BLYP predicts that Na<sub>3</sub>KS<sub>4</sub>O<sub>10</sub> (Pm) (remark: doubtful: it includes the strain energy of another functional's geometry) has a mixing energy relative to K<sub>2</sub>S<sub>2</sub>O<sub>5</sub> and Na<sub>2</sub>S<sub>2</sub>O<sub>5</sub> in the P21/m structure of 6.042 meV per atom.